DFT results

According to HSE06, Zr3In in P6_3/mmc has a unit-cell volume of 179.3 Å³, a number of formula units Z of 2 and a volume per atom of 22.41 Å³.

According to PBEsol, LaNi2PC in Cmcm has a cell volume of 274.0 Å³, a number of atoms in the cell of 20 and a volume per atom of 13.70 Å³.

At the PBEsol level, In2Al2AsSb3 in Pmm2 shows a unit cell volume of 240.3 Å³ and a number of formula units Z of 1.

At the r2SCAN+D3(BJ) level, Cu3As in Pm-3m shows a cell volume (4 atoms) of 91.26 Å³ and a volume per atom of 22.81 Å³.